Calculated properties

| Formula | Symmetry | Case | experiment | Method | Result |
|---|---|---|---|---|---|
| Bi3SbTe6 | - | two-dimensional (2D) nanosheet | - | PBE+D3(BJ) | theoretical lowest direct band-gap energy E_dir 1.101 eV |
| trigonal Cu2RhAg | P3m1 | on the lattice of Ru2RhAg | - | PBEsol | ρ_ph(300 K) in the ab plane 11.02 μΩ-cm; c-axis resistivity due to electron-phonon scattering at 300 K 17.66 μΩ-cm; EPC constant λ 0.383; electron mean free path at 300 K 8.663 nm |
| trigonal LiMnTe2 | P3m1 | - | - | r2SCAN | RMS Fermi velocity v_F,rms 4.30 10⁵ m/s; majority-minus-minority spin difference in the squared Drude plasma frequency Δ(ω_p²) 6.3 eV² |
| B4C | Cm | - | B4C (boron carbide type, R-3m): density = 2.52 g/cm³; B4C (rhombohedral, R-3m): cohesive energy = 6.36 eV per atom (atomization energy from thermochemical data at 298 K) | r²SCAN+rVV10 | D_calc 2.55 g/cc; energy relative to competing phases -45 meV/atom; E_coh 6.71 eV/atom |
| rhombohedral BiAsS3 | R3c | - | - | HSE06+D3 | theoretical smallest valence-to-conduction band separation at the same k-point 1.07 eV; theoretical electronic band gap E_g with SOC included 0.35 eV; D_calc 5.15 g/cc; energy relative to competing phases 73 meV/atom |
| cubic Ta3Sn | Pm-3n | - | band gap = 0 eV (A15, a metal, no gap) | PBE | theoretical band gap 0.00 eV |
| CuAl2-type Zr2Rh | - | - | - | PBEsol with the coupling to phonons | electronic specific heat coefficient γ 28.83 mJ/(mol K²) |
| rhombohedral CsBiF6 (caesium hexafluorobismuthate) | R-3 | - | - | PBE0 | theoretical smallest valence-to-conduction band separation at the same k-point 6.48 eV; D_calc 4.60 g/cc; energy relative to competing phases -141 meV/atom |
| monoclinic KGaS2 (potassium gallium disulfide) | C2/c | - | - | r2SCAN | D_calc 2.65 g/cc; energy relative to competing phases 56 meV/atom; E_coh 3.59 eV/atom |
| ScAlN2 | P3m1 | - | - | PBEsol | lowest optical phonon frequency at Γ (imaginary shown as negative) 114.0 cm^-1; lattice thermal conductivity at 300 K, averaged over x, y and z 58.89 W/mK; κ_L perpendicular to c at 300 K 70.25 W/mK; phonon thermal conductivity along the c-axis at 300 K 36.16 W/mK; average lattice thermal conductivity of the isotopically pure crystal at 300 K 58.92 W/mK |
| tetragonal V2H (divanadium hydride) | P4_2/nnm | - | - | r2SCAN | net magnetic moment μ 0.00 μB/atom |
| NaAgO | I4/mmm | - | - | r2SCAN | theoretical band gap 1.59 eV |